Q: What does r2SCAN+rVV10 give for BaAlO2I in C2221?
A: The incompressibility is 36 GPa.

Task: estimate the PBEsol result for rock-salt rubidium chloride (external pressure of 2 GPa).
Answer: incompressibility 26 GPa
Experiment gives RbCl (NaCl structure, Fm-3m) at ambient pressure a bulk modulus of 15.6 GPa (298 K, adiabatic).

Q: What does r2SCAN give for AgZnVO4 in Cc?
A: The incompressibility is 48 GPa.

Q: What does PBE give for GaNiSc in Imm2 (spin polarization neglected)?
A: The incompressibility is 106 GPa.

Task: estimate the PBEsol result for PtS in P42/mmc (at 3 GPa).
Answer: incompressibility 163 GPa

Task: estimate the PBEsol result for titanium nitride (in the unit cell of TiC).
Answer: incompressibility 228 GPa
Experimentally, unstrained TiN (cubic, Fm-3m) has a bulk modulus of 325 GPa.

Q: What does r2SCAN+rVV10 give for KLaF4 in I41/amd?
A: The incompressibility is 64 GPa.

Q: What does PBE give for Na2H(OH) in P2/m?
A: The incompressibility is 17 GPa.